## a-Co-B-P-Fe (24 at.% B, 20 at.% P and 15 at.% Fe, balance Co)
r2SCAN results
remark: a learned potential made the glass
harmonic vibrational heat capacity per unit mass at 100 K: 0.218 J/g·K
harmonic vibrational heat capacity per unit mass at 150 K: 0.333 J/g·K
harmonic vibrational heat capacity per unit mass at 200 K: 0.410 J/g·K
harmonic vibrational heat capacity per unit mass at 250 K: 0.461 J/g·K
harmonic vibrational heat capacity per unit mass at 300 K: 0.495 J/g·K
harmonic vibrational heat capacity per unit mass at 400 K: 0.537 J/g·K

## ZnBe3Se4 (I-42m, no. 121)
HSE06 results
calculated minimum direct band gap: 3.53 eV
calculated band gap with SOC: 3.38 eV

## Hf(0001)/SiC2N4(111)
r2SCAN+rVV10 results
shortest interatomic distance across the interface: 2.06 Å

## a-N-Ti-Mg-Cu (28 at.% Ti, 23 at.% Mg and 21 at.% Cu, balance N)
r2SCAN results
remark: a learned potential made the glass; the alloy has partly unmixed; some cells are partly ordered
Kubo-Greenwood resistivity at 300 K: 255 micro-ohm cm

## GdNi2Ga (Pmma)
r2SCAN results
mass density: 8.79 g/cc
E_hull (compound itself excluded from the hull): -1 meV atom⁻¹
E_coh: 4.57 eV/atom
density of states at the Fermi level: 0.45 per eV per atom

## RbMg4Sb3 (P4/mmm)
r2SCAN+rVV10 results
per-axis rms displacement of Rb atoms from equilibrium at 298 K: 0.188 Å
per-axis rms displacement of Mg atoms from equilibrium at 298 K: 0.125 Å
per-axis rms displacement of Sb atoms from equilibrium at 298 K: 0.113 Å

## GaSnBiTe (R3m, no. 160)
r2SCAN+rVV10 results
density of states at the Fermi level with spin-orbit coupling: 0.11 per eV per atom

## Bi3AsS6 (Cmc21, no. 36)
HSE06 + spin-orbit coupling results
Seebeck coefficient Sa of the undoped material at 900 K: -294 uV/K
Seebeck coefficient along b at zero doping and T = 900 K: 484 uV/K
undoped c-axis Seebeck coefficient at 900 K: -184 uV/K

## Ca0.375Sr0.625SnO3 (Pnma), random alloy
HSE06 results
calculated band gap: 3.75 eV

## RbK2CeCl6 (P21/c)
r2SCAN+U results
on-site magnetic moment m_Ce: 0.99 μ_B

## Ag3NbS4 (P-43m, no. 215), F_S, under the most favorable growth conditions for the defect
r2SCAN+rVV10 with HSE06 band edges results
E_f(q = +1, EF = E_VBM): 0.94 eV
E_f(q = 0, EF = E_VBM): 2.34 eV
E_f(q = -1, EF = E_VBM): 4.19 eV

## diamond-cubic germanium (Fd-3m, no. 227), electrons
HSE06 + spin-orbit coupling results
S at carrier concentration 1e+18 cm⁻³ and T = 900 K: -435 uV/K
S at carrier concentration 1e+19 cm⁻³ and T = 900 K: -380 uV/K
S at carrier concentration 1e+20 cm⁻³ and T = 900 K: -201 uV/K
S at carrier concentration 1e+21 cm⁻³ and T = 900 K: -94 uV/K

## BiSc3Te6 (P4/mmm, no. 123)
r2SCAN+rVV10 results
calculated band gap: 0.00 eV

## YCo (Pm-3m, no. 221)
r2SCAN + spin-orbit coupling results
orbital moment μL of Co for spins parallel to the c axis: 0.052 μ_B
orbital magnetic moment of cobalt with spins along the a axis: 0.056 μ_B

## BaSb2S4 (Cc, no. 9)
r2SCAN+rVV10 shifted to the HSE06 gap results
calculated blueshift of the absorption onset from the bandgap: 0.12 eV
direct absorption onset at α = 10 μm⁻¹: 2.80 eV
direct absorption coefficient at 589 nm: 0.00 per μm
ideal solar conversion efficiency of a 0.5 micron thick PV cell without phonon-assisted absorption: 10.7 %

## LaAuZn2Si (Imm2, no. 44)
PET-OMAD-S (machine-learned potential) results
ΔHf: -0.57 eV/atom